First-principles data

Mn$_5$Si (Cmmm) was studied in vdW-DF-cx, where its magnetic moment equals 0.51 μ_B/atom. Gd$_2$(CN$_2$)NI (Cmmm) was studied in DFT (r2SCAN), where its magnetic moment equals 0.00 μ_B/atom. Within DFT (r2SCAN), NdScGe (I4/mmm) (remark: 4f moments left out) is found to have a magnetic moment of 0.33 μ_B/atom. LaNiO$_3$ (P4/mbm) was studied in hybrid DFT (HSE06), where its magnetic moment equals 0.20 μ_B/atom.